Calculated properties

r2SCAN meta-GGA gives ZrNiAl-type YPdAl a volume of the unit cell of 178.9 Å³, a number of atoms in the cell of 9 and a volume per atom of 19.88 Å³.
MACE-MPA-0 (machine-learned potential) gives V4C3O (space group R-3m, rhombohedral) a cell volume (hexagonal axes) of 238.4 Å³, a number of atoms in the cell of 24 and a volume per atom of 9.931 Å³.
r2SCAN meta-GGA gives Ag3BSe4 (space group Pmn21, orthorhombic) a volume of the unit cell (16 atoms) of 354.9 Å³ and a volume per atom of 22.18 Å³.
DFT (PBEsol) gives LaIn6 (space group P4/nbm) a volume of the conventional unit cell (14 atoms) of 369.9 Å³.
PET-MAD-S 1.6 (machine-learned potential) predicts that Pb4Te3Se (space group Pm-3m) has a conventional cell volume of 270.8 Å³ and a number of formula units Z of 1.
r2SCAN meta-GGA gives W2NbGe2 (space group P4/mbm, tetragonal) a cell volume of 158.4 Å³ and a number of formula units Z of 2.
rev-vdW-DF2 predicts that Ga4Te2SeS (space group Pm, monoclinic) has a cell volume of 217.6 Å³ and a number of formula units Z of 1.
r2SCAN meta-GGA gives Ti2Ir (space group I4/mmm, tetragonal) a unit-cell volume (6 atoms) of 91.44 Å³ and a volume per atom of 15.24 Å³.
r2SCAN meta-GGA gives Pb2Si3C3 (space group Pm, monoclinic) a volume of the conventional unit cell (Z = 1) of 131.5 Å³ and a volume per atom of 16.44 Å³.
r²SCAN+rVV10 predicts that Al2TiSnO6 (space group P-3, trigonal) has a unit cell volume (20 atoms) of 233.2 Å³.
r2SCAN meta-GGA predicts that MgHg2Te3 (space group P3m1) has a cell volume of 209.4 Å³ and a number of atoms in the cell of 6.
GFN1-xTB (tight binding) predicts that TlTi5S8 (space group C2/m, monoclinic) has a volume of the conventional unit cell of 494.7 Å³ and a number of atoms in the cell of 28.
r²SCAN+rVV10 gives LiYSiSe4 (space group Ama2, orthorhombic) a cell volume V of 647.4 Å³ and a number of formula units Z of 4.
r²SCAN+rVV10 gives Ag3ScZrTe5 (space group P-1, triclinic) a unit cell volume (Z = 8) of 2138 Å³.
DFT (PBEsol) predicts that YAuSi (space group P63mc, hexagonal) has a volume of the conventional unit cell of 119.6 Å³, a number of atoms in the cell of 6 and a volume per atom of 19.94 Å³.
PET-OMAD-S (machine-learned potential) gives Hg4ZnSeTe4 (space group R3m, rhombohedral) a unit cell volume (hexagonal axes) of 963.4 Å³ and a number of atoms in the cell of 30.
DFT-LDA gives HgAt (space group Fm-3m, cubic) a unit cell volume of 266.0 Å³ and a number of atoms in the cell of 8.
DFT (PBE) predicts that layered LiCoO2 (space group R-3m) has a unit-cell volume (hexagonal axes) of 98.39 Å³ and a number of formula units Z of 3.
rev-vdW-DF2 predicts that HfSnS4 (space group P3m1, trigonal) has a unit-cell volume (6 atoms) of 137.5 Å³ and a volume per atom of 22.91 Å³.
DFT (PBEsol) predicts that In4SbAsBi2 (space group I-4, tetragonal) has a unit cell volume (16 atoms) of 550.7 Å³.
LAK gives Mo3W (space group Fm-3m, cubic) a unit cell volume (16 atoms) of 262.1 Å³.
r2SCAN meta-GGA gives AuSn2In (space group I-4m2, tetragonal) a unit cell volume of 192.1 Å³ and a number of formula units Z of 2.
MACE-MPA-0 (machine-learned potential) predicts that VMnFeGa (space group P-43m, cubic) has a unit cell volume (16 atoms) of 195.5 Å³ and a volume per atom of 12.22 Å³.
vdW-DF-cx gives MgZnSe2 (space group R-3m) a unit cell volume (hexagonal axes) of 240.5 Å³ and a number of formula units Z of 3.